{"compound": "TaV2 on GaN(10-10)", "method": "r²SCAN", "interface energy [J/m2]": -0.03}
{"compound": "TaIBr3", "space_group": "Immm, orthorhombic", "method": "r²SCAN", "r2SCAN gap without SOC [eV]": 1.23}
{"compound": "Ac2CuCoO6", "space_group": "C2/m, monoclinic", "method": "r2SCAN+U", "hole effective mass along [100] [m_0]": 0.30, "mh* (∥ b) [m_0]": 0.82, "effective mass of holes along c* [m_0]": 0.84}
{"compound": "Gd3(BO3)2F3", "space_group": "C2/c, monoclinic", "method": "r²SCAN", "average Gd Bader charge [e]": 2.29, "average B Bader charge [e]": 2.41, "average O Bader charge [e]": -1.54, "average F Bader charge [e]": -0.81}
{"compound": "MgMnCo2", "space_group": "P4/mmm, tetragonal", "system": "(001) biaxial strain, ε = -0.75%", "method": "HSE03", "remark": "doubtful: it relaxed to a cell whose proportions differ from the given one's by over 8%", "lowest optical phonon frequency at Γ (imaginary shown as negative) [1/cm]": 138.0}
{"compound": "Cd3BeTe4", "space_group": "P-43m, cubic", "method": "r2SCAN+rVV10 and r2SCAN", "remark": "signs depend on the cell's orientation", "piezoelectric coefficient e14 [C m⁻²]": 0.05}
{"compound": "In7Te10", "space_group": "R32, rhombohedral", "system": "Mg dopant on an In site (Mg_In)", "method": "r2SCAN+rVV10, against HSE06's band edges", "EC − ED [eV]": 1.18, "acceptor level position above Ev [eV]": 0.54, "deepest defect level measured from the nearest band edge [eV]": 0.54}
{"compound": "Ba3IrZn2", "space_group": "Pnma, orthorhombic", "method": "r²SCAN", "N_5d(EF) of Ba in states/(eV·Ba atom)": 0.92, "N_5d(EF) of Ir in states/(eV·Ir atom)": 0.42, "N_3d(EF) of Zn in states/(eV·Zn atom)": 0.008}